When Mg1 O2 Zn1 (space group #187) ([1-100] axis strained uniaxially by -1%) is calculated with rigid-ion Morse (force field), the total energy per atom referenced to zero strain is 0.188 meV/atom and the axial stress under uniaxial loading (tensile positive) is -0.530 GPa.